DFT results

compound & symmetry & system & theory & average in-plane stress (σ$_{xx}$ + σ$_{yy}$)/2 (tensile > 0) [GPa] \\
\hline
monoclinic ordered Ge$_{0.5}$Si$_{0.5}$O$_2$ & C2, No. 5 & (001) biaxial strain, ε = -1.6% & rigid-ion Morse (force field) & -1.438 \\
W2RhCo5 & Amm2 & +1% biaxial strain in the (100) plane & PET-OMat-S (machine-learned potential) & 5.064 \\
cubic In & I-43d, No. 220 & (001) biaxial strain, ε = -2% & r²SCAN & -0.787 \\
CsCl-type PdMg & Pm-3m, No. 221 & (001) biaxial strain, ε = +1% & r²SCAN & -1.555 \\